First-principles data

When TaTiO4 (I-4m2, No. 119) (+1.6% biaxial strain in the (001) plane) is calculated with PBEsol, the average DOS within approximately ±0.2 eV of the Fermi level is 0.612 states/eV per atom, the spin polarisation in the vicinity of the Fermi level is 65.43 %, the largest atomic spin magnetic moment is 0.517 μB, the energy relative to the unstrained structure is 5.971 meV per atom and the mean in-plane stress σ_∥ (positive = tensile) is 5.399 GPa.
We ran PBEsol on the (11-20) surface of YAgAl4Ge2 (R-3m) (4.2 Å film) and found that its average DOS within approximately ±0.2 eV of the Fermi level is 0.574 states/eV per atom.
When TcPt3O6 (Cmmm) (-3% biaxial strain in the (010) plane) is calculated with vdW-DF3-opt1, the average DOS within approximately ±0.2 eV of the Fermi level is 0.501 states/eV per atom, the energy relative to the unstrained structure is 20.09 meV per atom and the mean in-plane stress σ_∥ (positive = tensile) is -8.620 GPa.
We ran LDA (VWN) on Al4PtIr3 (Pmmm, No. 47) and found that its average DOS within approximately ±0.2 eV of the Fermi level is 0.216 states/eV per atom.
When Mo2NbTa(010) (Cmm2, No. 35) (6.9 Å film) is calculated with HSE06, the average DOS within approximately ±0.2 eV of the Fermi level is 0.860 states/eV per atom.
When BaGaSi (P-6m2) is calculated with SG4, the average DOS within approximately ±0.2 eV of the Fermi level is 0.497 states/eV per atom, the Fermi-surface average of v_F is 4.673 10⁵ m/s, the free-carrier plasma energy averaged over all directions is 3.593 eV, the basal-plane Drude plasma energy ħω_p is 4.076 eV, the ω_p ∥ c is 2.344 eV and the ρ × λ (directional average) is 20.48 10⁻¹⁶ Ω m².
When LaPtNiSi (R3m) is calculated with LDA, the average DOS within approximately ±0.2 eV of the Fermi level is 0.488 states/eV per atom and the Fermi-surface average of v_F is 5.464 10⁵ m/s.
When the (110) surface of Ba2SrCa (P4mm) (6.8 Å film) is calculated with WC (remark: doubtful), the average DOS within approximately ±0.2 eV of the Fermi level is 0.988 states/eV per atom.
We ran r2SCAN on TaIrRhIn (I-4m2) (on the lattice of ZrIrRhIn) and found that its average DOS within approximately ±0.2 eV of the Fermi level is 0.738 states/eV per atom, its Fermi-surface average of v_F is 2.455 10⁵ m/s, its free-carrier plasma energy averaged over all directions is 2.820 eV, its ω_p ∥ c is 3.613 eV, its ρ × λ (directional average) is 18.98 10⁻¹⁶ Ω m² and its in-plane ρ_0 × λ (⊥ c) is 23.54 10⁻¹⁶ Ω m².
We ran HSE06 on CuNb2CS2 (P3m1, No. 156) (-1.5% biaxial strain in the (11-20) plane) and found that its average DOS within approximately ±0.2 eV of the Fermi level is 0.174 states/eV per atom, its energy relative to the unstrained structure is 6.841 meV per atom and its mean in-plane stress σ_∥ (positive = tensile) is -5.132 GPa.
We ran r2SCAN on MoCu8 (I4/mmm) and found that its average DOS within approximately ±0.2 eV of the Fermi level is 0.454 states/eV per atom.
When ZrSe2 (zirconium diselenide) (R-3m, No. 166) (on the lattice of ZrS2) is calculated with rVV10, the average DOS within approximately ±0.2 eV of the Fermi level is 0.124 states/eV per atom.
When GaSr2Ba (P4mm, No. 99) is calculated with WC, the average DOS within approximately ±0.2 eV of the Fermi level is 0.852 states/eV per atom and the Fermi-surface average of v_F is 2.941 10⁵ m/s.
We ran optB88-vdW on NbTi2N3 (Immm, No. 71) (-3% biaxial strain in the (010) plane) and found that its average DOS within approximately ±0.2 eV of the Fermi level is 0.429 states/eV per atom, its energy relative to the unstrained structure is 44.25 meV per atom and its mean in-plane stress σ_∥ (positive = tensile) is -25.16 GPa.
We ran AM05 on LaPdAg2 (R3m) (on the lattice of LaPdCu2) and found that its average DOS within approximately ±0.2 eV of the Fermi level is 0.450 states/eV per atom and its Fermi-surface average of v_F is 5.237 10⁵ m/s.
When GaZn2SrGe (I4mm, No. 107) is calculated with PBEsol+D3(BJ), the average DOS within approximately ±0.2 eV of the Fermi level is 0.230 states/eV per atom.